compound  symmetry  functional  remark  result
AuLaAs  I41md  SCAN+rVV10  -  unit-cell volume 280.2 Å³; number of atoms in the cell 12; volume per atom 23.35 Å³
W3Ti3C4  P3m1  HSE03  -  unit-cell volume (Z = 1) 121.1 Å³
MoNbS3Se  P3m1  PBE+D3(BJ)  -  unit-cell volume 110.8 Å³; number of formula units Z 1
NbWSe4  P-6m2  GFN1-xTB (tight binding)  -  unit-cell volume 109.9 Å³; number of formula units Z 1
Al3RhMg2  R-3m  LDA  -  unit-cell volume (hexagonal axes) 291.4 Å³; number of atoms in the cell 18
BaCaBiBr  R-3m  r2SCAN  -  unit-cell volume (hexagonal axes) 956.3 Å³; number of formula units Z 6
ScZn2  P63/mmc  r2SCAN  -  unit-cell volume 198.2 Å³; number of formula units Z 4
Ga5O8H  P63mc  r2SCAN  -  unit-cell volume (28 atoms) 266.3 Å³
K2MgZnP2  Ibam  r2SCAN  -  unit-cell volume 566.4 Å³; number of atoms in the cell 24
Na2MoOBr5  I4mm  r2SCAN  not the ground state; doubtful: it relaxed to a cell whose proportions differ from the given one's by over 8%  unit-cell volume 582.4 Å³; number of formula units Z 2; volume per atom 32.35 Å³
β-Y2NCl3  C2/m  r2SCAN  -  unit-cell volume 551.9 Å³; number of atoms in the cell 24
CrBaF6  R-3m  r2SCAN+rVV10  -  unit-cell volume (hexagonal axes) 325.9 Å³; number of atoms in the cell 24
Mn2BiLaO6  R3  PBE  -  unit-cell volume (hexagonal axes) 369.6 Å³; number of atoms in the cell 30
Cu4RhTi  F-43m  optB88-vdW  -  unit-cell volume (Z = 4) 308.8 Å³
CrMn4S5  I-4  r2SCAN+rVV10  -  unit-cell volume (Z = 2) 412.0 Å³
MoW  Fd-3m  AM05  -  unit-cell volume (16 atoms) 247.4 Å³
OsLi4H6  R-3c  r2SCAN+rVV10  -  unit-cell volume (hexagonal axes, 66 atoms) 571.6 Å³
MoTa2Sr3O9  P-3m1  r2SCAN+U  -  unit-cell volume 198.3 Å³; number of atoms in the cell 15
K2RbOCl  P4/mbm  r2SCAN  -  unit-cell volume (Z = 2) 278.4 Å³
O3-TiLiS2  -  r2SCAN+rVV10  -  unit-cell volume (hexagonal axes) 192.0 Å³; number of formula units Z 3; volume per atom 16.00 Å³
Zr4N3  C2/m  r2SCAN  -  unit-cell volume 194.0 Å³; number of formula units Z 2
SrNbIr  P4/nmm  r2SCAN  -  unit-cell volume (6 atoms) 152.8 Å³
V4HoSi8  I4/mmm  PBE  -  unit-cell volume 371.0 Å³; number of atoms in the cell 26
cubic antiperovskite Ca3NSb  -  vdW-DF-cx  -  unit-cell volume 112.0 Å³; number of formula units Z 1
orthorhombic perovskite ZrSrO3  Pnma  PET-MAD-S 1.6 (machine-learned potential)  -  unit-cell volume (Z = 4) 277.2 Å³
CuRh6Mg5  Immm  PET-MAD-S 1.6 (machine-learned potential)  -  unit-cell volume (24 atoms) 344.0 Å³
LiSO3F  C2/m  HSE06+D3(BJ)  -  unit-cell volume 301.5 Å³; number of atoms in the cell 24
InNiCu2  P4/nmm  r2SCAN  -  unit-cell volume (8 atoms) 106.9 Å³; volume per atom 13.37 Å³
ScBiSb2S6  Cm  LDA  -  unit-cell volume 434.3 Å³; number of formula units Z 2
K2TeO3  P-3  PBEsol  -  unit-cell volume 238.5 Å³; number of atoms in the cell 12; volume per atom 19.88 Å³
Ni4SiGe  Pmn21  SevenNet-0 (machine-learned potential)  -  unit-cell volume 136.9 Å³; number of formula units Z 2; volume per atom 11.41 Å³
BSiPN4  R3  TM  -  unit-cell volume (hexagonal axes, Z = 3) 247.1 Å³